Calculated properties

* CeVCl6 [C2/m]: r²SCAN+U+rVV10 saturation magnetization 0.17 T, degree of spin polarisation at the Fermi energy 100 %
* NbMnSe4 [C2/m]: r²SCAN+rVV10 saturation magnetization 0.34 T, degree of spin polarisation at the Fermi energy 64 %
* La5Si2Sb2 [Cmce]: r²SCAN+rVV10 saturation magnetization 0.090 T, degree of spin polarisation at the Fermi energy 6 %
* Al4CuNi15 [P4/mmm]: r²SCAN saturation magnetization 0.30 T, degree of spin polarisation at the Fermi energy -61 %
* GdSbI6 [C2]: r²SCAN+rVV10 saturation magnetization 0.24 T
* Sc2Mo [C2/m]: r²SCAN saturation magnetization 0.11 T, degree of spin polarisation at the Fermi energy 43 %
* CoSrSi2 [R-3m]: r²SCAN saturation magnetization 0.14 T, degree of spin polarisation at the Fermi energy -39 %
* PtNiSbO6 [P4_2nm]: r²SCAN+U saturation magnetization 0.36 T, degree of spin polarisation at the Fermi energy -82 %